Calculated properties

[SevenNet-0 (machine-learned potential)] Ni₂PtCo₂ (C2/m, no. 12): mean atomic volume = 11.9 A^3/atom
[r2SCAN] ScGeBi (Cmcm, no. 63): E_form = -0.40 eV atom⁻¹
[r2SCAN shifted to the HSE06 gap] RhHgCsF₆ (P312, no. 149): refractive index in the long-wavelength limit = 1.58, ε_inf = 2.50, index of refraction at 589 nm = 1.61, zero-frequency electronic birefringence Δn(0) = 0.090, double refraction for 589 nm light = 0.115, Abbe number (νd) = 22
[r2SCAN+rVV10] C₁₁H₁₂N₄O₃S (P1̄, no. 2): me* at 19° from [011̄] = 2.6 m₀, me* at 16° from [111] = 8.8 m₀, me* (17° from [100]) = 39 m₀
[DD-RSH-CAM] β-Si3N4 (P63/m), interstitial Pd: (-1/-2) level relative to the valence band maximum = 6.07 eV, (-1/-2) level's depth below the conduction band minimum = 0.85 eV
[r2SCAN + SOC] In4SeS3 (Pmn21) (remark: The undoped crystal's own electrons and holes change the coefficient by 10 μV/K or more up to 10¹⁸ per cm³ at 900 K, and the second set's often at heavier doping and lower temperature too. Those values hang on the gap, and on giving electrons and holes the same relaxation time. r2SCAN usually makes a gap too narrow. HSE06 gives these bands a gap of 1.48 eV): intrinsic Saa(600 K) = -570 uV/K, intrinsic Saa(900 K) = -476 uV/K, intrinsic Seebeck coefficient along the b axis at 600 K = -448 uV/K, intrinsic Seebeck coefficient along the b axis at 900 K = -370 uV/K, Sc (undoped, 600 K) = -583 uV/K, Sc (undoped, 900 K) = -422 uV/K
[HSE06] FeBaSi₄O₁₀ (P4/ncc, no. 130): ε_inf = 2.56, refr. index = 1.60, linear birefringence = 0.009, sub-bandgap reflectance = 0.053, electronic polarizability αe = 18.8 Å³ per formula unit [experiment: refractive index = 1.619 (at 589 nm, least principal value), size of the birefringence = 0.002 (gillespite, single crystal, at 589 nm)]
[r2SCAN+rVV10 shifted to the HSE06 gap] C₁₄H₁₀ClN₃Pt (C2/c, no. 15): calculated onset–gap separation (E_onset − E_gap) = 0.03 eV, energy at which direct absorption first reaches 10 per micrometre = 2.69 eV, absorption coefficient at 589 nm from direct transitions = 0.00 per μm, ideal PCE at 0.5 μm absorber thickness (direct transitions only) = 8.3 %